Calculated properties

r²SCAN+rVV10 predicts that AcKS2 [No. 166] has a binding energy of the indirect exciton with the ions' screening of 0.1640 eV, a binding energy of the lowest exciton with the ions' screening of 0.1640 eV, a radius of the lowest exciton with the ions' screening of 6.1 Å, a share by which the ions weaken the lowest exciton's binding of 46 % and a phonon energy under which nine tenths of the ions' screening lies of 34 meV.

Pollmann-Büttner model on r²SCAN+rVV10, with the ions' screening, across the indirect gap predicts that BiTl3F6 [No. 146] has a binding energy of the indirect exciton with the ions' screening of 0.4094 eV.